First-principles data

Ti3RhPdIn3 [#174]
functional: r²SCAN
colour parameter L*: 78
CIELAB a*: -2
CIELAB yellow-blue coordinate b*: 5
CIE 1976 a,b chroma: 6

Sr2ScZrO6 [#12]
functional: r²SCAN
volume magnetization μ_0M: 0.084 T
spin polarization at E_F: -100 %

Mn3Co4Si(001) slab [#139]
functional: r²SCAN
surface energy: 2.29 J/m2

Cu3HgS8(111) slab [#12]
functional: r2SCAN+rVV10
surface energy: 0.52 J/m2